DFT results

At the HSE06 level, a (010) slab of chromium thorium sulfide CrThS3 (Pnma) (outermost layer half a layer of Cr, subsurface S, from the bulk band edges) shows a surface electron affinity χ of 4.05 eV.
At the r2SCAN+rVV10 shifted to the HSE06 gap level, C5H8LiNO4 (P1) shows a zero-frequency electronic refractive index of 1.61, an electronic part of the relative permittivity (ε_el) of 2.58, a refractive index n (λ = 589 nm) of 1.62, an optical birefringence (λ → ∞) of 0.066, a Δn(589 nm) of 0.070 and an Abbe no. of 64.
At the r²SCAN level, Ti5Ru4Ga (P4/mmm) shows an average QTAIM atomic volume of Ti of 9.6 Å^3, an average QTAIM atomic volume of Ru of 19.9 Å^3 and an average QTAIM atomic volume of Ga of 18.8 Å^3.
At the HSE06 level, C11H10N2O3S (P-1) shows a calculated E_g^dir of 2.08 eV and a calculated E_g^SOC of 2.04 eV.